| Formula | Symmetry | Functional | Remark | Result |
|---|---|---|---|---|
| orthorhombic VB | #62 | r2SCAN meta-GGA | - | volume of the unit cell (8 atoms) 71.96 Å³ |
| HfZr2S2Te3Se | Cm | r2SCAN+D3(BJ) | - | volume of the unit cell 505.7 Å³; number of formula units Z 2; volume per atom 28.10 Å³ |
| rutile-type MnF2 | - | B3LYP | - | volume of the unit cell 80.88 Å³; number of atoms in the cell 6 |
| orthorhombic Mg2Pd2Al | #71 | EAM (force field) | doubtful: it relaxed to a cell whose proportions differ from the given one's by over 8% | volume of the unit cell 191.8 Å³; number of formula units Z 2 |